DFT results

MgPtBi (F-43m) / r2SCAN / energy above the ground-state hull: 7 meV per atom / cohesive energy (E_coh): 3.83 eV/atom / D(E_F): 0.37 per eV per atom / unrenormalized Sommerfeld coefficient γ_0: 2.61 mJ/(mol K²) / theoretical density: 10.53 g/cm³ / spin-orbit-corrected formation energy per atom: -0.529 eV/atom
NiGa:Al (3 Al_Ga per 10 Ga sites) / r2SCAN / (V_compound − V_elements)/V_elements: -17.5 % / formation enthalpy: -0.458 eV/atom / reaction energy for formation from competing phases: 0.026 eV/atom
orthorhombic MgInSn₂ (Cmcm) / r2SCAN / energy above the ground-state hull: 140 meV per atom / cohesive energy (E_coh): 2.61 eV/atom / D(E_F): 0.42 per eV per atom / unrenormalized Sommerfeld coefficient γ_0: 4.00 mJ/(mol K²) / theoretical density: 5.88 g/cm³ / spin-orbit-corrected formation energy per atom: 0.043 eV/atom
orthorhombic Ru₂Ir₃Ag₃ (Pmm2), using the Ru₂Co₃Ag₃ cell parameters / PBEsol+DMFT / Sommerfeld coefficient γ: 29.648 mJ/(mol K²)
trigonal K₃CeTa₂O₉ (P3̄m1) / r2SCAN / energy above the ground-state hull: 79 meV per atom / cohesive energy (E_coh): 5.99 eV/atom / D(E_F): 0.35 per eV per atom / unrenormalized Sommerfeld coefficient γ_0: 12.3 mJ/(mol K²) / theoretical density: 5.92 g/cm³ / spin-orbit-corrected formation energy per atom: -2.791 eV/atom
LaLuO3 (Pnma) / r2SCAN / C_v(50 K): 24.5 J/(mol K) / C_v(100 K): 54.0 J/(mol K) / C_v(200 K): 89.0 J/(mol K) / C_v(298 K): 105.0 J/(mol K) / C_v(600 K): 119.0 J/(mol K) / C_v(1000 K): 122.5 J/(mol K)
TiSnTe4 (P3m1) / PBEsol+DMFT / Sommerfeld coefficient γ: 6.588 mJ/(mol K²)
tetragonal Ta₄GeP (P4/mcc) / r2SCAN / energy above the ground-state hull: 87 meV per atom / cohesive energy (E_coh): 7.04 eV/atom / D(E_F): 0.53 per eV per atom / unrenormalized Sommerfeld coefficient γ_0: 7.44 mJ/(mol K²) / theoretical density: 14.25 g/cm³ / spin-orbit-corrected formation energy per atom: -0.533 eV/atom
orthorhombic Ca₃AgIn (Cmcm) / r2SCAN / energy above the ground-state hull: 60 meV per atom / cohesive energy (E_coh): 2.65 eV/atom / D(E_F): 0.66 per eV per atom / unrenormalized Sommerfeld coefficient γ_0: 7.80 mJ/(mol K²) / theoretical density: 3.79 g/cm³
pyrochlore iridate Y₂Ir₂O₇ / r2SCAN / energy above the ground-state hull: 0.0 meV per atom / cohesive energy (E_coh): 6.16 eV/atom / D(E_F): 0.25 per eV per atom / unrenormalized Sommerfeld coefficient γ_0: 6.4 mJ/(mol K²) / theoretical density: 8.53 g/cm³ / spin-orbit-corrected formation energy per atom: -2.324 eV/atom
hexagonal Co₂Ta₉S₆ (P6̄2m) / r2SCAN / energy above the ground-state hull: 0.0 meV per atom / cohesive energy (E_coh): 6.64 eV/atom / D(E_F): 0.37 per eV per atom / unrenormalized Sommerfeld coefficient γ_0: 14.8 mJ/(mol K²) / theoretical density: 10.63 g/cm³ / spin-orbit-corrected formation energy per atom: -0.829 eV/atom
Sr2AlIrO6 (Fm-3m) / r2SCAN / energy above the ground-state hull: 0.0 meV per atom / cohesive energy (E_coh): 5.61 eV/atom / D(E_F): 0.28 per eV per atom / unrenormalized Sommerfeld coefficient γ_0: 6.5 mJ/(mol K²) / theoretical density: 7.11 g/cm³ / spin-orbit-corrected formation energy per atom: -2.488 eV/atom
monoclinic Ca₂Ru₂As₂N (C2/m) / r2SCAN / energy above the ground-state hull: 11 meV per atom / cohesive energy (E_coh): 4.70 eV/atom / D(E_F): 0.46 per eV per atom / unrenormalized Sommerfeld coefficient γ_0: 7.56 mJ/(mol K²) / theoretical density: 5.87 g/cm³
trigonal Ru₂WO₆ (P321) / PET-OMat, harmonic, on a structure that the potential relaxed and DFT didn't / upper-to-lower edge frequency ratio of the lowest phonon band gap (machine-learning potential, 1 if no gap): 1.06 / zero-point energy from a machine-learned potential: 71.9 meV per atom / vibrational entropy at 298 K by a learned potential: 154.8 J/(mol K)
rhombohedral K₄Ce₃ThSe₈ (R3̄m) / r2SCAN+rVV10 / energy above the ground-state hull: 16 meV per atom / cohesive energy (E_coh): 4.76 eV/atom / D(E_F): 0.69 per eV per atom / unrenormalized Sommerfeld coefficient γ_0: 26.1 mJ/(mol K²) / theoretical density: 4.84 g/cm³ / spin-orbit-corrected formation energy per atom: -1.962 eV/atom
amorphous Ni70Pd30 / r2SCAN (remark: a learned potential made the glass; some cells are partly ordered) / vibrational entropy at 300 K: 3.99 k_B per atom / E_ZPE: 32.4 meV per atom
HfTiInAl (P4mm) / PBEsol+DMFT / Sommerfeld coefficient γ: 10.400 mJ/(mol K²)
monoclinic LaMg₉Al₃ (C2/m) / r2SCAN / energy above the ground-state hull: 36 meV per atom / cohesive energy (E_coh): 2.43 eV/atom / D(E_F): 0.36 per eV per atom / unrenormalized Sommerfeld coefficient γ_0: 11.0 mJ/(mol K²) / theoretical density: 2.54 g/cm³
cubic La₄AlGe (F4̄3m) / r2SCAN / energy above the ground-state hull: 100 meV per atom / cohesive energy (E_coh): 4.31 eV/atom / D(E_F): 0.91 per eV per atom / unrenormalized Sommerfeld coefficient γ_0: 12.84 mJ/(mol K²) / theoretical density: 5.73 g/cm³
trigonal CaYNi₂P₂ (P3̄m1) / r2SCAN / energy above the ground-state hull: 0.0 meV per atom / cohesive energy (E_coh): 4.91 eV/atom / D(E_F): 0.27 per eV per atom / unrenormalized Sommerfeld coefficient γ_0: 3.84 mJ/(mol K²) / theoretical density: 4.95 g/cm³
orthorhombic Ca₂InSi (Amm2) / r2SCAN / energy above the ground-state hull: 43 meV per atom / cohesive energy (E_coh): 3.36 eV/atom / D(E_F): 0.24 per eV per atom / unrenormalized Sommerfeld coefficient γ_0: 2.24 mJ/(mol K²) / theoretical density: 3.37 g/cm³
tantalum-copper metallic glass (62 at.% Ta and 38 at.% Cu) / r2SCAN (remark: a learned potential made the glass; some cells are partly ordered) / vibrational entropy at 300 K: 4.57 k_B per atom / E_ZPE: 26.2 meV per atom
spinel ZnIn2O4 (Fd-3m) / r2SCAN / phonon entropy S_ph(50 K): 9.8 J/(mol K) / phonon entropy S_ph(100 K): 36.4 J/(mol K) / phonon entropy S_ph(200 K): 95.9 J/(mol K) / phonon entropy S_ph(298 K): 146.3 J/(mol K) / phonon entropy S_ph(600 K): 254.1 J/(mol K) / phonon entropy S_ph(1000 K): 340.2 J/(mol K)
β-iron disilicide (FeSi2) / r2SCAN / phonon entropy S_ph(50 K): 0.6 J/(mol K) / phonon entropy S_ph(100 K): 6.6 J/(mol K) / phonon entropy S_ph(200 K): 28.8 J/(mol K) / phonon entropy S_ph(298 K): 50.1 J/(mol K) / phonon entropy S_ph(600 K): 96.3 J/(mol K) / phonon entropy S_ph(1000 K): 133.2 J/(mol K) [observed: standard entropy 13.3 cal/(mol K) (β-lebeauite, 298 K)]
orthorhombic Ni₅Sn (Cmmm) / PBEsol+DMFT / Sommerfeld coefficient γ: 29.196 mJ/(mol K²)
hexagonal LaPdAl (P6̄m2) / PBEsol+DMFT / Sommerfeld coefficient γ: 5.322 mJ/(mol K²)
monoclinic RuRh₂Ge₄ (C2/m) / r2SCAN / energy above the ground-state hull: 116 meV per atom / cohesive energy (E_coh): 5.01 eV/atom / D(E_F): 0.41 per eV per atom / unrenormalized Sommerfeld coefficient γ_0: 6.79 mJ/(mol K²) / theoretical density: 8.40 g/cm³
rhombohedral Co₂AuSn₄ (R3̄m), under 2.5 GPa / PBEsol+DMFT / Sommerfeld coefficient γ: 10.031 mJ/(mol K²)
tetragonal RhAuIn₄ (P4/mmm) / r2SCAN / energy above the ground-state hull: 2 meV per atom / cohesive energy (E_coh): 3.45 eV/atom / D(E_F): 0.42 per eV per atom / unrenormalized Sommerfeld coefficient γ_0: 5.94 mJ/(mol K²) / theoretical density: 9.44 g/cm³ / spin-orbit-corrected formation energy per atom: -0.385 eV/atom
tetragonal Ti₂Ag₄Ni₂B (I4/mmm) / PBEsol+DMFT / Sommerfeld coefficient γ: 64.233 mJ/(mol K²)
K3Au3Sb2 (R-3m) / PBEsol, harmonic, at constant volume / vibrational heat capacity at 298 K from PBEsol harmonic phonon calculations: 196.0 J/(mol K)
a-Hf₁₇.₅Sc₈.₄Al₆.₉La₃.₆O₆₃.₅ / r2SCAN+rVV10 (remark: a learned potential made the glass) / vibrational entropy at 300 K: 2.31 k_B per atom / E_ZPE: 70.0 meV per atom